- Sc4AsS2 (space group Cmcm): r2SCAN maximum ρλ over the transport axes 33.4 ×10⁻¹⁶ Ω m²